r2SCAN run on Li3MnTi2Se6 in P-1 finished: total spin moment per formula unit = 0.00 μB
r2SCAN run on Cs₃F₉Ni₂ in P6₃/mmc, No. 194 (remark: another spin order may be lower) finished: total magnetic moment = 2.00 μB/formula unit
r2SCAN run on Ge₅La₂Ni₃ in Ibam, No. 72 finished: net magnetic moment per formula unit = 0.00 μB
r2SCAN+rVV10 run on As₂Cs₂InTl in Ibam, No. 72 finished: net moment = 0.00 μB per formula unit